Simulation summary

Within r²SCAN, Yb(SeO$_{3}$)F (P-1, triclinic) is found to have a total spin moment per formula unit of 0.00 μB.

Within GGA-PBEsol, the mercury rhodium fluoride HgRhF$_{6}$ (R-3, rhombohedral) (remark: other calculations of this phase find no net moment) is found to have a total spin moment of 1.00 μB per formula unit.

the Fe-Hg compound Fe$_{5}$Hg (Cmmm, orthorhombic) was studied in GGA-PBEsol (remark: another spin order may be lower), where its total spin moment per formula unit equals 12.33 μB.

Within r²SCAN, YIn$_{2}$SbO$_{7}$ (Imma, orthorhombic) is found to have a magnetic moment per formula unit of 0.00 μB.